Calculations on Ba2Cu2CoO2S2 in I4/mmm with r2SCAN yield a root-mean-square displacement of Ba along one axis at 298 K of 0.084 Å, a root-mean-square displacement of Cu along one axis at 298 K of 0.138 Å, a root-mean-square displacement of Co along one axis at 298 K of 0.079 Å, a root-mean-square displacement of O along one axis at 298 K of 0.098 Å and a root-mean-square displacement of S along one axis at 298 K of 0.095 Å.